At the r2SCAN level, YCo6Si4 (P-6m2) shows a net magnetic moment of 0.00 μB/formula unit.

According to r2SCAN, potassium bisulfide (No. 129) has a total spin moment of 0.00 μB/formula unit.

According to PBEsol, NiO2Rb3 (No. 136) has a net moment of 1.00 μB per formula unit.

At the r2SCAN level, Ba5GeN2 (No. 62) shows a magnetic moment per formula unit of 0.00 μB.

According to optB86b-vdW, Co4Ge2PtRu2Si2 (No. 156) has a magnetic moment of 0.32 μB/formula unit.

According to r2SCAN, LiScSi2O6 (C2/c) has a net magnetic moment of 0.00 μB/formula unit.

At the r2SCAN+rVV10 level, AgCl4Cu (No. 2) shows a magnetic moment of 0.00 μB/formula unit.

According to TPSS, Co4Cu3Ni5 (No. 25) (remark: another spin order may be lower) has a net moment of 9.43 μB per formula unit.

According to r2SCAN+U, cobalt dititanate (No. 63) has a net moment of 0.00 μB per formula unit.

At the r2SCAN level, Bi3MgO7 (No. 62) shows a magnetic moment of 0.00 μB per formula unit.

At the r2SCAN level, Au2Ga (Cmc21) shows a net moment of 0.00 μB/formula unit.

According to r2SCAN+D4, BiBr4Ga (No. 12) has a magnetic moment per formula unit of 0.00 μB.

At the r2SCAN level, B3GeNa2 (No. 166) shows a net moment of 0.00 μB/formula unit.

At the PBEsol level, CuNi4Pt5 (No. 123) (remark: another spin order may be lower) shows a net magnetic moment of 4.37 μB per formula unit.

At the r2SCAN level, L12 TiPt3 (Pm-3m) shows a net moment of 0.00 μB per formula unit.

According to PBE+U, CrVO4-type O4PV (No. 63) has a magnetic moment of 0.00 μB/formula unit.

At the r2SCAN level, O14Sr5W3 (No. 41) shows a net magnetic moment of 0.00 μB/formula unit.

At the r2SCAN+U+rVV10 level, amarantite (Fe2O(SO4)2·7H2O) shows a total spin moment of 0.00 μB per formula unit.

At the r2SCAN level, CrFe2GaGe2 (No. 65) shows a total spin moment of 6.15 μB/formula unit.

At the LDA level, calcium iron arsenide (No. 164) (remark: not the ground state) shows a net magnetic moment of 4.58 μB/formula unit.

At the r2SCAN+rVV10 level, KNbO6PbTc (No. 129) shows a total magnetic moment of 0.00 μB per formula unit.

At the r2SCAN+rVV10 level, Fe2In2S5 (No. 13) (remark: the magnetic order is undecided) shows a net moment of 0.00 μB/formula unit.

At the r2SCAN+rVV10 level, CaCd2Sb2 (P-3m1) shows a net moment of 0.00 μB/formula unit.

According to PBE, ErPdSi (No. 62) (remark: 4f moments left out) has a magnetic moment of 0.00 μB per formula unit.